First-principles data

Crystal, Space group, Case, Functional, Remark, Mean bond length dav(Al–C) [angstrom], Mean bond length dav(Y–C) [angstrom]
Al3YC3, R-3m, random solid solution, r2SCAN meta-GGA, "The cell didn't keep the structure that is given, since its atoms moved up to 1.2 Å from their sites, so its values are those of a distorted form", 2.06, 2.35